Calculated properties

At the r2SCAN level, CrGeON [P4/mmm, no. 123] shows an average Cr Bader charge of 1.46 e, an average Ge Bader charge of 1.42 e, an average O Bader charge of -1.36 e and an average N Bader charge of -1.52 e.
According to PBEsol, Al5As2Sb3 [R-3m] has a lowest optical phonon frequency at Γ (imaginary shown as negative) of 48.13 1/cm.
At the r2SCAN+rVV10 level, TlCe4S8 [C2/m, no. 12] shows a ΔE_f of -1.80 eV atom⁻¹.
According to r2SCAN, the Mg2Cu(101) surface [Fddd, no. 70] has a work function of 3.89 eV.
At the r2SCAN and r2SCAN+rVV10 level, AgAlTeS [I2_12_12_1, no. 24] shows a largest purely electronic Pockels coefficient r_el of 1.26 pm/V.
At the r2SCAN level, D022 VNi3 (under biaxial strain of +1.5% in the (001) plane, other dimensions fixed) shows a D(E) averaged from about 0.2 eV below to about 0.2 eV above E_F of 0.628 states/eV per atom, a Fermi velocity averaged over the Fermi surface of 2.833 10⁵ m/s, an energy relative to the unstrained structure of 7.813 meV/atom and a mean in-plane stress σ_∥ (positive = tensile) of 7.402 GPa.
At the r2SCAN level, Heusler GdAg2In shows an rms atomic displacement of gadolinium per Cartesian direction at 298 K of 0.109 Å, an rms atomic displacement of silver per Cartesian direction at 298 K of 0.137 Å and an rms atomic displacement of indium per Cartesian direction at 298 K of 0.101 Å.
According to HSE06, bismuth oxyselenide (Bi2O2Se) [I4/mmm, no. 139] (+4.5% shear deformation between [001] and [110]) has a lowest optical phonon frequency at Γ (imaginary shown as negative) of 28.82 1/cm.
At the r2SCAN+SOC level, CsCr5Se8 [C2/m, no. 12] shows a magneto-crystalline anisotropy energy density K_MCA of 0.043 MJ/m³, a magnetic anisotropy energy (MAE) of 0.017 meV per magnetic atom and a net spin magnetization of 0.56 T.
According to r2SCAN, CaIr2Si [I4_1/amd, no. 141] has an elastic modulus c11 of 241 GPa, an elastic modulus c12 of 94.6 GPa, an elastic modulus c13 of 125 GPa, an elastic modulus c33 of 260 GPa, an elastic modulus c44 of 53.7 GPa and an elastic modulus c66 of 84.3 GPa.
At the r2SCAN level, TaNbSb4 [Cm] shows a shear modulus of 76.3 GPa, a Young modulus of 185 GPa, a Poisson's ratio ν of 0.21, a density of 9.23 g/cm3, a bulk modulus under hydrostatic loading of 105 GPa and a universal anisotropy factor A_U of 0.39.
At the r2SCAN level, Al and Fe on each other's sites in Fe4Al3 [I4/mmm] (charge: 0) shows a site-exchange energy for two neighboring atoms of 0.26 eV.
At the r2SCAN level, V4Ru5Zn [P4/mmm, no. 123] shows a CIE 1976 lightness of 83, a CIELAB a* (+ red, − green) of 0.00, a b* (CIELAB color) of -1 and a metric chroma C*_ab of 1.
According to EAM (force field), AgPdAl2 [Fm-3m, no. 225] has a lowest optical phonon frequency at Γ (imaginary shown as negative) of 104.7 1/cm.
At the PBEsol+DMFT level, Al substituting for Sn in NiCuSn2 [P-3m1] (1 in 18) shows a largest long-lived d-shell local moment in the paramagnetic state of 0.036 Bohr magnetons and a maximum equal-time d-shell moment of 0.947 Bohr magnetons.
According to r2SCAN, a neutral S vacancy (site 5 of 8) in MgCd4Zn3S8 [Cm] (32-atom cell, from the pure elements) has an E_form of 3.50 eV.